First-principles data

Compound & Theory & Remark & Result \\
\hline
amorphous Nb35Ti35Zr30 oxide & r2SCAN+rVV10 & a learned potential made the glass & lattice vibrational entropy at 300 K 2.23 k_B per atom; zero-point vibrational energy 71.8 meV/atom \\
amorphous Zr$_{54}$Nb$_{46}$ & r2SCAN & a learned potential made the glass; some cells are partly ordered & Fermi-level density of states 1.1 per eV per atom; band-structure Sommerfeld coefficient γ$_{band}$ 3.0 ×10⁻⁴ k_B/K per atom \\